| compound | space group | case | theory | remark | result |
|---|---|---|---|---|---|
| Mg2In3Ga2 | P-1 | - | DFT (r2SCAN) | - | spectral width of the hyperbolic regime 0.00 eV; mean imaginary dielectric constant ε₂ due to interband transitions at wavelengths of 800 to 2500 nm 71 |
| amorphous aluminum-oxygen (40 at.% Al and 60 at.% O) | - | Se replacing O (Se(O)), mean over sites | hybrid DFT (HSE06) | this method missed its lab check; a learned potential made the glass; often inside a band | +1 → +2 charge transition level above the valence band top, atoms fixed in the relaxed structure of charge state +1 -0.39 eV; unrelaxed charge transition level, energy below E_CBM, +1 → +2 in the +1 geometry 5.85 eV |
| FeRh2In | P4/mmm | at 9 GPa | SevenNet-l3i5 (machine-learned potential) | doubtful: it relaxed to a cell whose proportions differ from the given one's by over 8% | lowest zone-center optical phonon frequency (negative if imaginary) 81.95 1/cm |
| CaGeO3 wollastonite | - | H interstitial defect (H(i)) | r2SCAN with HSE06 band edges | - | unpaired-electron count n_unp at a net charge of +1 0.00; unpaired-electron count n_unp at a net charge of 0 1; unpaired-electron count n_unp at a net charge of -1 0.00 |
| Hf2Ti3Sb2 | C2/m | - | DFT (r2SCAN) | - | electronic density of states N(E_F) with SO coupling 0.50 per eV per atom |
| CaPd2Si2 | I4/mmm | - | DFT (r2SCAN) | - | plasma energy ħω_p along a 5.2 eV; plasma energy along the c axis 5.6 eV |
| Sc2Ni2Ge | Immm | - | DFT (r2SCAN) | - | imaginary dielectric function ε_2 (interband only) at 0.5 eV 30; imaginary dielectric function ε_2 (interband only) at 0.75 eV 39; imaginary dielectric function ε_2 (interband only) at 1 eV 24; imaginary dielectric function ε_2 (interband only) at 1.25 eV 22; imaginary dielectric function ε_2 (interband only) at 1.5 eV 22; imaginary dielectric function ε_2 (interband only) at 2 eV 17 |
| KMgMnCl6 | C2/c | - | r2SCAN+U+rVV10 | - | electron effective mass m_e* along the b direction 6.2 m₀; m_n* at 28° to the bc-plane normal 14 m₀; effective electron mass at 3° to the [10−1] direction 49 m₀ |
| Pb6Se3S2 | C2/m | - | hybrid DFT (HSE06) | - | theoretical E_gap 0.00 eV |
| CeCr4S8 | R-3m | - | hybrid DFT (HSE06) | HSE06 closes the semilocal gap, though in our runs on magnetic salts it nearly always widened so narrow a gap, so its electrons may have settled in another state | theoretical E_gap 0.00 eV |
| Ta2CP | P6_3/mmc | - | DFT (r2SCAN) | - | volume 13.5 Å^3/atom |
| Rb2Ba2ZrSb2Te2 | C2/c | - | DFT (r2SCAN) | - | volume 47.4 Å^3/atom |